[HSE06] NH4NaPO3F·H2O [Pc, #7]: high-frequency dielectric constant ε∞ = 2.14, n = 1.46, birefringence = 0.027, sub-bandgap reflectance = 0.035, electronic polarizability = 8.50 Å³ per formula unit
[HSE06] YInAs2O8 [I-4m2, #119]: high-frequency dielectric constant ε∞ = 3.38, n = 1.84, birefringence = 0.123, sub-bandgap reflectance = 0.087, electronic polarizability = 16.0 Å³ per formula unit